First-principles data

TaCo in P-6m2, hexagonal was studied in WC (remark: another spin order may be lower), where its total magnetic moment equals 0.70 μB per formula unit.

Within PBE+U, MgEu2Ru2 in P4/mbm (remark: another spin order may be lower) is found to have a total magnetic moment of 15.47 μB per formula unit.

Within r²SCAN, CsPdCu4AuP2 in P4/mmm, tetragonal is found to have a total magnetic moment of 0.00 μB per formula unit.

NdRh2As2 in P4/nmm, tetragonal was studied in r²SCAN (remark: 4f moments left out), where its total magnetic moment equals 0.00 μB per formula unit.

clinopyroxene zinc metasilicate in C2/c, monoclinic was studied in r²SCAN, where its total magnetic moment equals 0.00 μB per formula unit.

LiLuPt2 in Fm-3m was studied in r²SCAN, where its total magnetic moment equals 0.00 μB per formula unit.

CoAuAg6In4 in Cm, monoclinic was studied in GGA-PBEsol (remark: another spin order may be lower), where its total magnetic moment equals 1.09 μB per formula unit.

Fe2PBr in R3m was studied in GGA-PBEsol (remark: another spin order may be lower), where its total magnetic moment equals 3.29 μB per formula unit.